compound	symmetry	functional	result
AlHRbSb	P6₃mc	DFT-PBEsol	volume of the unit cell (Z = 2) 215.7 Å³; volume per atom 26.96 Å³
HfWO4	I41md	HSE12s	volume of the unit cell (24 atoms) 281.8 Å³; volume per atom 11.74 Å³
InGa5As6	P31m	DFT-PBEsol	volume of the unit cell 281.8 Å³; number of atoms in the cell 12
HgW₃	Pm-3n	HISS	volume of the unit cell (Z = 2) 130.2 Å³